Crystal & Space group & System & Functional & Remark & Result & expt. \\
\hline
CaSiSeO$_{6}$ & P312, trigonal & - & DFT-PBEsol & - & lowest optical phonon at the zone centre (negative if imaginary) 190.5 cm⁻¹; mean electronic relative permittivity 3.602; long-wavelength refractive index (mean over directions) 1.898; birefringence (extraordinary less ordinary index) -0.196 & - \\
monoclinic Y$_{4}$Al$_{2}$O$_{9}$ & - & Y$_{\mathrm{i}}$ & r²SCAN with HSE06 band edges & - & unpaired electrons (charge +3) 0.00; unpaired electrons (charge +2) 1; unpaired electrons (charge +1) 0.00; unpaired electrons (charge 0) 1; unpaired electrons (charge -1) 0.00 & - \\
La2LiCuZn4 & Amm2 & - & DFT-PBEsol & - & lowest optical phonon at the zone centre (negative if imaginary) 60.65 cm⁻¹ & - \\
NiCaSi$_{2}$ & Cmcm, orthorhombic & - & DFT-r2SCAN & - & shear modulus 59 GPa; Young's modulus 149 GPa & - \\
RbPb$_2$CeBr$_8$ & P2/m & - & r²SCAN+U shifted to the HSE06 gap & - & onset of direct absorption at 1 per μm 4.85 eV; calculated onset above band gap 1.00 eV; onset of direct absorption at 10 per μm 5.65 eV; direct absorption at 589 nm 0.00 per μm; efficiency of an ideal solar cell 0.5 μm thick by direct absorption 0.0 % & - \\
RuCdF$_{6}$ & R-3, rhombohedral & - & r²SCAN shifted to the HSE06 gap & - & refractive index at 589 nm (across c) 1.71; refractive index at 589 nm (along c) 1.74 & - \\
Zn$_{4}$Ni$_{2}$La$_{3}$ & C2/m, monoclinic & - & DFT-r2SCAN & - & electrons per atom (filled shells, Zn 3d) 9.9; band centre from the Fermi level (filled shells, Zn 3d) -7.41 eV & - \\
NiV$_{2}$ & P4$_{2}$/mnm, tetragonal & - & DFT-r2SCAN & - & mean Bader basin volume (V) 11.2 Å³; mean Bader basin volume (Ni) 14.2 Å³ & - \\
Sr2ZrO4 & Pbam & interstitial Zr & DD-RSH-CAM & further charges may be stable & transition level above valence band (+3/+2) 4.19 eV; transition level below conduction band (+3/+2) 2.36 eV; transition level above valence band (+2/+1) 4.86 eV; transition level below conduction band (+2/+1) 1.69 eV & - \\
copper tantalum telluride & P-43m, cubic & - & r²SCAN+rVV10 & - & distance to the next valence band 0.00 eV & - \\
V$_{2}$NiAg$_{2}$Te$_{6}$ & P-1, triclinic & - & r²SCAN+rVV10 & - & formation energy -0.2 eV/atom & - \\
Y$_{3}$Ge$_{5}$(011) [Fdd2]/AlGaAs$_{2}$(001) [P-4m2] [zincblende (100)] interface & - & - & r²SCAN+rVV10 & this method failed a lab check: work of separation & work of separation 1.43 J/m² & - \\
TiGa$_{2}$O$_{5}$ & P2$_{1}$, monoclinic & electron carriers & r²SCAN+SOC & - & highest power factor over relaxation time (300 K) 5.6 ×10¹⁰ W/(m K² s); highest power factor over relaxation time (600 K) 8.9 ×10¹⁰ W/(m K² s); highest power factor over relaxation time (900 K) 9.7 ×10¹⁰ W/(m K² s) & - \\
IrCrBr$_{6}$ & C2, monoclinic & - & r²SCAN+U+rVV10 & - & electron mass (at 5° from [101]) 1.4 m_e; electron mass (along b) 6.3 m_e; electron mass (at 6° from [10−1]) 20 m_e & - \\
HgClI & P2$_{1}$/m, monoclinic & - & r²SCAN-L & - & hole mass (harmonic mean over directions) 1.224 m_e & - \\
Sn$_{2}$Cu$_{2}$Co$_{3}$Hf$_{3}$Sc$_{2}$Sb$_{3}$ & R3m, rhombohedral & - & DD-r²SCANH with spin-orbit coupling & - & calculated band gap 0.8 eV & - \\
SnSc$_{6}$As$_{2}$Te$_{3}$ & C2/m, monoclinic & - & DFT-r2SCAN & - & states at the Fermi level per eV per atom of its element (Sc 3d) 0.74; states at the Fermi level per eV per atom of its element (Sn 5s) 0.004; states at the Fermi level per eV per atom of its element (Sn 5p) 0.17; states at the Fermi level per eV per atom of its element (As 4s) 0.003; states at the Fermi level per eV per atom of its element (As 4p) 0.046; states at the Fermi level per eV per atom of its element (Te 5s) 0.002 & - \\
CaLaRhGa & Amm2 & - & DFT-r2SCAN & - & quadrupole coupling size (Ga) 17.4 MHz; highest NQR line (Ga) 9.36 MHz & - \\
rock-salt TaC & Fm-3m & - & vdW-DF-cx & - & bulk modulus 342 GPa & bulk modulus 330 GPa \\
Fe5Rh6Ge & P2/m & - & DFT-r2SCAN & - & magnetisation 1.54 T; spin polarisation at Fermi level -34 % & - \\
ZrCuNaTe$_{3}$ & Pnma, orthorhombic & - & r²SCAN+SOC & - & valence spin splitting 0.00 meV; valence spin splitting coefficient α 0.00 eV Å; conduction spin splitting 0.00 meV; conduction spin splitting coefficient α 0.00 eV Å & - \\
NbLu$_{2}$LiO$_{6}$ & R3, rhombohedral & - & DFT-r2SCAN & - & shear modulus (Hill average) 57.09 GPa; Young's modulus (Hill average) 137.9 GPa; elastic constant C11 219.4 GPa; elastic constant C12 91.30 GPa; elastic constant C13 28.24 GPa & - \\
AlGa$_{2}$IrGd$_{3}$Ge$_{2}$ & Amm2, orthorhombic & - & DFT-r2SCAN & - & states at Fermi level with spin-orbit coupling 0.23 per eV per atom & - \\
GeSeS & I212121 & - & DFT-HSE06 & - & calculated least direct gap 2.91 eV & - \\
Co$_{2}$Zr$_{8}$N & C2/m, monoclinic & under uniaxial strain of +1.2% in the [010] direction & SevenNet-0 (machine-learned potential) & - & volume 19 Å³/atom & - \\
CoMnNbTi & F-43m, cubic & - & DFT-r2SCAN & - & net magnetic moment 0.3 μB/atom & - \\
C11H9Cl2NO2 & P-1 & - & r²SCAN+rVV10 shifted to the HSE06 gap & - & onset of direct absorption at 1 per μm 3.85 eV; calculated onset above band gap 0.00 eV; onset of direct absorption at 10 per μm 3.89 eV; direct absorption at 589 nm 0.00 per μm; efficiency of an ideal solar cell 0.5 μm thick by direct absorption 0.2 % & - \\
La$_{2}$BaSe$_{4}$ & Cmcm, orthorhombic & at T = 300 K & r²SCAN+rVV10 & - & frequency below which heat is carried in 100 nm grains (50%) 61 cm-1; frequency below which heat is carried in 100 nm grains (90%) 154 cm-1 & - \\
Mg$_{3}$Sc & P4/mmm, tetragonal & - & DFT-r2SCAN & - & elastic constant (C11) 74.7 GPa; elastic constant (C12) 17.1 GPa; elastic constant (C13) 40.1 GPa; elastic constant (C33) 49.3 GPa; elastic constant (C44) 50.9 GPa; elastic constant (C66) 20.5 GPa & - \\
CoYGe$_{2}$ & Cmcm, orthorhombic & - & DFT-r2SCAN & - & shear modulus 45 GPa; Young's modulus 120 GPa & - \\
Ni$_{3}$Pd$_{2}$PtCo$_{4}$ & P4mm, tetragonal & - & DFT-HSE06 & doubtful: the run may have ended in a false, metastable or unconverged electronic or spin state & net magnetic moment 1.1 μB/atom & - \\
TaB$_{2}$(0001) [P6/mmm]/ScAlN$_{2}$(010) [Pmc2$_{1}$] [wurtzite (10-10)] interface & - & - & r²SCAN+rVV10 & - & shortest distance across 2.15 Å; interface dipole 3.07 eV & - \\